DFT results

Ra2YbAg5S6 in C2/m by r2SCAN => energy above hull 0.0 meV/atom, cohesive energy 3.79 eV/atom, states at Fermi level 0.42 per eV per atom, unenhanced Sommerfeld coefficient 14.0 mJ/(mol K²), density 6.74 g/cm³, formation energy with spin-orbit coupling -1.145 eV/atom
Er₃Ni₆Ga₂ in Im-3m by r2SCAN => energy above hull 0.0 meV/atom, states at Fermi level 0.58 per eV per atom, unenhanced Sommerfeld coefficient 15.0 mJ/(mol K²), density 9.78 g/cm³
PdSe₂ in Pa-3, at 4 GPa by PBEsol+DMFT => electronic heat capacity coefficient γ 5.349 mJ/(mol K²)
4Hc-TaSe₂ in P6₃mc by r2SCAN+rVV10 => vibrational entropy (50 K) 10.8 J/(mol K), vibrational entropy (100 K) 34.5 J/(mol K), vibrational entropy (200 K) 74.7 J/(mol K), vibrational entropy (298 K) 102.3 J/(mol K), vibrational entropy (600 K) 153.0 J/(mol K), vibrational entropy (1000 K) 190.8 J/(mol K)
Ba6BiTe2I3 in C2/m by r2SCAN+rVV10 => energy above hull 0.0 meV/atom, cohesive energy 3.89 eV/atom, states at Fermi level 0.38 per eV per atom, unenhanced Sommerfeld coefficient 10.8 mJ/(mol K²), density 5.33 g/cm³, formation energy with spin-orbit coupling -1.776 eV/atom
Ni3InAs in Pbcm by r2SCAN => energy above hull 24 meV/atom, cohesive energy 4.06 eV/atom, states at Fermi level 0.49 per eV per atom, unenhanced Sommerfeld coefficient 5.75 mJ/(mol K²), density 8.88 g/cm³
SrCo₆O₁₁ in P6₃/mmc by r2SCAN+U => vibrational entropy (50 K) 9 J/(mol K), vibrational entropy (100 K) 49 J/(mol K), vibrational entropy (200 K) 155 J/(mol K), vibrational entropy (298 K) 265 J/(mol K), vibrational entropy (600 K) 520 J/(mol K), vibrational entropy (1000 K) 736 J/(mol K)
La₅InSn₂ in I4/mcm by r2SCAN => energy above hull 33 meV/atom, cohesive energy 4.28 eV/atom, states at Fermi level 0.74 per eV per atom, unenhanced Sommerfeld coefficient 13.92 mJ/(mol K²), density 6.46 g/cm³, formation energy with spin-orbit coupling -0.714 eV/atom
LaNi₆In₆ in Immm by r2SCAN => energy above hull 79 meV/atom, cohesive energy 3.79 eV/atom, states at Fermi level 0.59 per eV per atom, unenhanced Sommerfeld coefficient 18.2 mJ/(mol K²), density 8.93 g/cm³
RhPt₃Al₄ in R3 by r2SCAN => energy above hull 52 meV/atom, cohesive energy 5.68 eV/atom, states at Fermi level 0.46 per eV per atom, unenhanced Sommerfeld coefficient 8.72 mJ/(mol K²), density 11.53 g/cm³, formation energy with spin-orbit coupling -1.050 eV/atom
Y₅CoAg₄ in P4/mmm by r2SCAN => energy above hull 5 meV/atom, cohesive energy 3.96 eV/atom, states at Fermi level 0.64 per eV per atom, unenhanced Sommerfeld coefficient 15.2 mJ/(mol K²), density 6.75 g/cm³
CrPd₂O₆ in C2/m, 2D form, 2L by PBEsol+DMFT => electronic heat capacity coefficient γ 70.560 mJ/(mol K²)
YMgRh₄Sb₂ in R-3m by r2SCAN => energy above hull 77 meV/atom, cohesive energy 4.76 eV/atom, states at Fermi level 0.53 per eV per atom, unenhanced Sommerfeld coefficient 9.92 mJ/(mol K²), density 9.14 g/cm³, formation energy with spin-orbit coupling -0.668 eV/atom
Ba₈RhAu₂Zn in P2/m by r2SCAN => energy above hull 44 meV/atom, cohesive energy 2.87 eV/atom, states at Fermi level 0.66 per eV per atom, unenhanced Sommerfeld coefficient 18.7 mJ/(mol K²), density 4.79 g/cm³, formation energy with spin-orbit coupling -0.360 eV/atom
Pd₂AuIn in P4/mmm by r2SCAN => lowest optical phonon at the zone centre (negative if imaginary) 95.56 cm⁻¹, mean linear thermal expansion coefficient at 300 K 14.01 10⁻⁶/K, mean Grüneisen parameter at 300 K 2.683, heat capacity at constant pressure at 300 K 100.76 J/(mol K), entropy at 298.15 K 165.44 J/(mol K)
Hf₃NbCN₂ in Imm2, uniaxially strained by +0.5% along [001] by PBEsol+DMFT => electronic heat capacity coefficient γ 6.650 mJ/(mol K²)